Computed values

crystal  space group  system  theory  remark  result
cubic Ga4SbAs3  P-43m  self-localized hole  r2SCAN+rVV10  no self-trapped carrier was found  E_trap 0.00 eV
Ba2ScO3F  I4mm  self-trapped hole  r²SCAN  -  E_trap 0.35 eV; level position above the VBM 1.14 eV; structural distortion energy ΔE_dist 0.79 eV
monoclinic Ag2Ga2TeS3  C2  self-localized electron  r²SCAN  no self-trapped carrier was found  E_trap 0.00 eV
HP2-SiS2  -  self-localized hole  r²SCAN  -  E_trap 0.19 eV; level position above the VBM 0.87 eV; structural distortion energy ΔE_dist 0.68 eV
baddeleyite-type NbON  -  self-localized electron  r²SCAN  no self-trapped carrier was found  E_trap 0.00 eV
Ag2CO3  P21/m  self-trapped electron  r²SCAN  no self-trapped carrier was found  E_trap 0.00 eV
tetragonal Ga2SiS  I-42d  self-localized hole  r²SCAN  no self-trapped carrier was found  E_trap 0.00 eV
orthorhombic CaLu2O4  Pnma  self-localized electron  r²SCAN  -  E_trap 0.15 eV; energy level below the conduction band minimum 1.33 eV; structural distortion energy ΔE_dist 1.18 eV